Computed values

## Hf6IrAs2 (P-62m)
r²SCAN results
unit cell volume (Z = 1): 174.0 Å³

## Ba2GeS4 (Ama2)
GGA-PBEsol results
volume of the conventional unit cell: 784.4 Å³
number of formula units Z: 4

## TaGaP (P4/nmm)
PET-MAD-S 1.6 (machine-learned potential) results
unit cell volume: 95.10 Å³
number of atoms in the cell: 6

## KLi2MnBr6 (P-1)
r2SCAN+U+rVV10 results
unit cell volume: 289.3 Å³
number of atoms in the cell: 10

## VMo2 (P-3m1)
GGA-PBEsol results
unit cell volume: 43.49 Å³
number of atoms in the cell: 3

## Cr3Ge (Pm-3n)
GGA-PBEsol results
unit cell volume: 92.86 Å³
number of atoms in the cell: 8

## HfTa8 (I4/mmm)
r²SCAN results
cell volume (18 atoms): 332.3 Å³

## Al2Se2ClBr (Cm)
PBEsol+D3(BJ)-ATM results
unit cell volume (12 atoms): 310.1 Å³